Fr₄PoSe (P4/mmm, No. 123); r2SCAN+rVV10; ΔE_f: -1.1 eV per atom
TiTaNb₂W₄ (C2/m, No. 12); hybrid DFT (HSE06) (remark: doubtful: it includes the strain energy of another functional's geometry); ΔE_f: 0.0 eV per atom
SrPb4Se4S (Immm); hybrid DFT (HSE06); ΔE_f: -0.9 eV per atom
ordered PtSe₀.₇₅S₀.₂₅ (I-42m, No. 121); PET-OMAD-S (machine-learned potential); ΔE_f: -0.3 eV per atom
MgZrNi₄ (F-43m, No. 216); DFT (r2SCAN); ΔE_f: -0.4 eV per atom
CoNiCuAl₃ (Pmmm, No. 47), superlattice, 1/1 stacking; DFT-PBEsol; ΔE_f: -0.5 eV per atom
Cs₃Pr₂SmSe₆ (C2/m, No. 12); r2SCAN+rVV10; ΔE_f: -2.0 eV per atom
Pt₃C (P6₃22, No. 182); hybrid DFT (HSE06) (remark: doubtful: it includes the strain energy of another functional's geometry); ΔE_f: 0.3 eV per atom
Sb₃Te₂ (R-3m, No. 166); SCAN (remark: doubtful: it includes the strain energy of another functional's geometry); ΔE_f: 0.0 eV per atom
spinel HgAl₂S₄; DFT (r2SCAN); ΔE_f: -1.0 eV per atom
chalcopyrite copper indium selenide (I-42d, No. 122); optB86b-vdW; ΔE_f: -0.4 eV per atom [experiment: formation enthalpy = -200 kJ/mol]
AuBSe₂ (I-42d, No. 122); SOGGA11; ΔE_f: 0.2 eV per atom